MACE-MPA-0 (machine-learned potential) predicts that VTaO4 (space group Cmmm) has a volume of the conventional unit cell (Z = 2) of 138.6 Å³.
PET-MAD-S 1.6 (machine-learned potential) predicts that In2Al3P4Sb (space group Cm) has a conventional cell volume of 480.0 Å³ and a number of formula units Z of 2.